{"compound": "Y2AuZn", "space_group": "P4/mmm", "method": "r2SCAN", "E_form [eV atom⁻¹]": -0.66}
{"compound": "Ag2PdP2O7", "space_group": "C2/c", "method": "r2SCAN", "E_form [eV atom⁻¹]": -1.54}
{"compound": "Mg2SiO4", "space_group": "Imma", "expt.": "Mg2SiO4 (Pnma): formation enthalpy -2174 kJ/mol (298 K)", "method": "HSE06", "E_form [eV atom⁻¹]": -2.88}
{"compound": "Pu5Ir3", "space_group": "I4/mcm", "method": "r2SCAN", "E_form [eV atom⁻¹]": -0.64}
{"compound": "Sc3B5O12", "space_group": "Pmna", "method": "r2SCAN", "E_form [eV atom⁻¹]": -3.10}
{"compound": "RbRh2F6", "space_group": "Fd-3m", "method": "PBEsol", "E_form [eV atom⁻¹]": -1.68}
{"compound": "NaMnBrF2", "space_group": "P21/m", "method": "r²SCAN+U", "E_form [eV atom⁻¹]": -2.44}
{"compound": "TaCoRuIn", "space_group": "F-43m", "method": "r2SCAN", "E_form [eV atom⁻¹]": -0.23}
{"compound": "CuCr2PuO8", "space_group": "Cmmm", "method": "r²SCAN+U", "E_form [eV atom⁻¹]": -2.02}
{"compound": "Al3GaS4F4", "space_group": "P3m1", "method": "PET-MAD-S 1.6+D3(BJ) (machine-learned potential)", "E_form [eV atom⁻¹]": -2.12}
{"compound": "pyrite-type MnTe2", "expt.": "formation enthalpy -0.4339 eV/atom", "method": "vdW-DF3-opt2", "E_form [eV atom⁻¹]": -0.13}
{"compound": "Li4(O2)9", "space_group": "P21/c", "method": "r2SCAN", "E_form [eV atom⁻¹]": -0.48}